Calculated properties

Compound  Symmetry  System  Functional  Zero phonon line (electron capture at charge -1) [eV]  Relaxation energy (electron capture at charge -1) [eV]  Mean phonon energy (electron capture at charge -1) [meV]  Lower bound on the Huang Rhys factor (electron capture at charge -1)  Classical barrier to nonradiative capture (electron capture at charge -1) [eV]  Emission peak if radiative (electron capture at charge -1) [eV]
Ca2SnO4  Pbam  Ca on Sn's site  r²SCAN with HSE06 band edges  2.39  0.80  56  14.4  0.79  1.59